Formula  Space group  System  Theory  Electronic heat capacity coefficient γ [mJ/(mol K²)]
Ba2ZrNbO6  Pmma  2 + 2 superlattice  PBEsol+DMFT  5.59
orthorhombic ScNiCu  No. 63  -  PBEsol+DMFT  5.958
YFeC2  P4/nmm  on the lattice of LuFeC2  PBEsol+DMFT  11.256
tetragonal Cr5B3  No. 140  -1.5% biaxial strain in the (001) plane  PBEsol+DMFT  17.648
tetragonal TiAgAl2  No. 99  -  PBEsol+DMFT  5.744
tetragonal VPt  No. 123  -  PBEsol+DMFT  4.652
B2 RhAl  -  -  PBEsol+DMFT  1.180
tetragonal ErTiGe  No. 129  (100) facet, 4.0 Å film  PBEsol+DMFT  25.710